DFT results

| Crystal | Space group | Case | Method | Minimum optical phonon frequency ω_min at the Γ point (imaginary modes negative) [cm-1] |
|---|---|---|---|---|
| tetragonal W5Mo4 | I4/mmm | P = 10 GPa | r2SCAN | 125.9 |